When ScYGe<sub>2</sub> in Amm2 is calculated with TPSS, the conventional cell volume (Z = 2) is 167.6 Å³.
When carbon disulphide in Cmce is calculated with rVV10, the unit cell volume (Z = 4) is 295.1 Å³.
When Al<sub>4</sub>CdSb<sub>4</sub>S in R3m is calculated with DFT-PBEsol, the conventional cell volume (hexagonal axes, Z = 3) is 848.6 Å³.
We ran PET-MAD-S 1.6+D3(BJ) (machine-learned potential) on In4SeS5 in Cm and found that its conventional cell volume is 465.0 Å³ and its number of formula units Z is 2.
We ran DFT-r2SCAN on Cs2KBO3 in C2 and found that its cell volume V is 591.4 Å³ and its number of formula units Z is 4.
We ran MACE-MPA-0+D3(BJ) (machine-learned potential) on YGaLu<sub>2</sub>O<sub>6</sub> in P-6m2 and found that its unit cell volume is 133.8 Å³ and its number of atoms in the cell is 10.
When AlB<sub>7</sub>N<sub>6</sub>P<sub>2</sub> in Pm is calculated with GFN1-xTB (tight binding), the unit cell volume is 191.4 Å³ and the number of formula units Z is 1.
When chromium monoxide in P4<sub>2</sub>/mmc is calculated with MS0 (remark: not the ground state), the unit-cell volume (Z = 2) is 46.72 Å³.
When Cu<sub>2</sub>CsI<sub>2</sub>Br in Cmcm is calculated with DFT-r2SCAN, the cell volume is 814.8 Å³ and the number of atoms in the cell is 24.
We ran DFT-r2SCAN on Cd2Nb2O7 in I41md and found that its cell volume V (44 atoms) is 563.2 Å³ and its volume per atom is 12.80 Å³.
When InRh<sub>3</sub>Mg<sub>2</sub> in P-3m1 is calculated with DFT-r2SCAN, the cell volume V (6 atoms) is 91.92 Å³.
We ran PET-OMat-S (machine-learned potential) on AlIn<sub>6</sub>Sb<sub>7</sub> in R3 and found that its volume of the unit cell (hexagonal axes) is 1493 Å³, its number of atoms in the cell is 42 and its volume per atom is 35.55 Å³.
We ran DFT-r2SCAN on 2H-silicon carbide and found that its volume of the unit cell (Z = 2) is 41.36 Å³.
We ran SevenNet-l3i5 (machine-learned potential) on PbAlY in Cmcm (remark: doubtful: it relaxed to a cell whose proportions differ from the given one's by over 8%) and found that its cell volume (Z = 4) is 309.0 Å³.
When TiSi<sub>3</sub>O<sub>8</sub> in Pmm2 is calculated with MACE-MPA-0 (machine-learned potential), the volume of the unit cell is 208.4 Å³ and the number of formula units Z is 2.
We ran DFT-PBE on Sr2ZrSnO6 in I4/m and found that its unit-cell volume (Z = 2) is 278.7 Å³ and its volume per atom is 13.93 Å³.
When barium monosilicide in Cmcm is calculated with DFT-HSE06, the volume of the unit cell is 251.4 Å³, the number of formula units Z is 4 and the volume per atom is 31.42 Å³.
We ran DFT-r2SCAN on Hf<sub>2</sub>Sc<sub>3</sub>N<sub>5</sub> in I4/mmm and found that its unit cell volume (Z = 2) is 228.2 Å³.
When YLaSi in I4/mmm is calculated with DFT-r2SCAN, the unit cell volume (Z = 4) is 340.1 Å³.
We ran r²SCAN+rVV10 on RhCo in I41/amd and found that its cell volume V is 101.1 Å³ and its number of formula units Z is 4.
We ran PET-MAD-S 1.6 (machine-learned potential) on ZnSrLiF<sub>6</sub> in P312 and found that its cell volume is 120.3 Å³ and its number of atoms in the cell is 9.
We ran DFT-r2SCAN on MgCd2F6 in P42/mnm and found that its unit cell volume is 246.1 Å³ and its number of atoms in the cell is 18.
We ran MACE-MPA-0 (machine-learned potential) on CaSc2Pt3 in P4/mmm and found that its cell volume V (6 atoms) is 114.9 Å³.
We ran r²SCAN+rVV10 on BN in P-6m2 and found that its unit cell volume (Z = 2) is 34.97 Å³.
When Al<sub>3</sub>Te<sub>4</sub> in Fd-3m is calculated with PBE+D3, the cell volume V (Z = 8) is 1573 Å³.
We ran DFT-PBEsol on FeSi-type ruthenium monosilicide and found that its volume of the conventional unit cell (8 atoms) is 103.2 Å³.
We ran DFT-r2SCAN on LaSbTe in P4/nmm and found that its volume of the conventional unit cell is 189.5 Å³ and its number of formula units Z is 2.
We ran DFT-r2SCAN on Ag<sub>2</sub>La<sub>3</sub>Ca in Pmc2<sub>1</sub> and found that its unit cell volume is 373.8 Å³ and its number of formula units Z is 2.
When Co<sub>2</sub>CrMgB<sub>4</sub> in Pmmm is calculated with DFT-HSE06, the unit-cell volume (8 atoms) is 70.16 Å³ and the volume per atom is 8.770 Å³.
When ZnHg<sub>5</sub>S<sub>2</sub>Te<sub>4</sub> in P3m1 is calculated with DFT-PBEsol, the conventional cell volume (Z = 1) is 362.3 Å³.
We ran DFT-r2SCAN on Ni<sub>3</sub>SiH in P4/mbm and found that its volume of the conventional unit cell is 89.10 Å³ and its number of atoms in the cell is 10.
We ran r²SCAN+rVV10 on NiMnO2(OH)2 in P21/c and found that its unit-cell volume (16 atoms) is 119.4 Å³.